First-principles data

r²SCAN run on Cs2Cd2O3 [C2/m] finished: unit-cell volume = 301.3 Å³, number of formula units Z = 2, volume per atom = 21.52 Å³
MACE-MPA-0 (machine-learned potential) run on intermetallic MnFeCo3Ni3 [P4mm] finished: unit-cell volume = 90.91 Å³, number of formula units Z = 1
LDA run on magnesium zinc vanadium oxide Mg2ZnV2O8 [C2/m] finished: volume of the unit cell = 277.7 Å³, number of atoms in the cell = 26
r²SCAN+rVV10 run on CsLiTiS3 [Cmcm] finished: volume of the unit cell (Z = 4) = 566.2 Å³
BEEF-vdW run on intermetallic OsPt2 [P-3m1] finished: volume of the conventional unit cell (3 atoms) = 45.96 Å³
PBE+D3(BJ) run on Ga2SSe [P-6m2] finished: unit-cell volume = 182.8 Å³, number of atoms in the cell = 8
r²SCAN run on manganese iron germanide MnFeGe2 [Cm] finished: unit cell volume (Z = 4) = 235.0 Å³
r²SCAN+U run on manganese indium molybdenum oxide MnInMoO4 [Imma] finished: volume of the conventional unit cell = 359.0 Å³, number of formula units Z = 4
GGA-PBE run on Mg2CuO3 [Immm] finished: cell volume (12 atoms) = 116.2 Å³
MS-B86bl run on C2SiTa6 [P-6] finished: volume of the unit cell = 126.8 Å³, number of atoms in the cell = 9, volume per atom = 14.09 Å³
GGA-PBEsol run on Br5ClCsLiSn [P1] finished: volume of the conventional unit cell (9 atoms) = 322.2 Å³, volume per atom = 35.80 Å³
optB88-vdW run on rubidium lithium oxide RbLiO [P63/mmc] finished: unit cell volume = 94.85 Å³, number of formula units Z = 2, volume per atom = 15.81 Å³
PBE0 run on AgPb2SeI3 [P3m1] finished: conventional cell volume = 267.8 Å³, number of formula units Z = 1
GGA-PBE run on Li3O4P [I4/mmm] finished: conventional cell volume = 127.5 Å³, number of atoms in the cell = 16
GGA-PBEsol run on GeSi7 [R3] finished: volume of the unit cell (hexagonal axes) = 438.9 Å³, number of formula units Z = 3, volume per atom = 18.29 Å³
r²SCAN+rVV10 run on Cr2OSe2 [I4/mmm] finished: conventional cell volume (10 atoms) = 177.6 Å³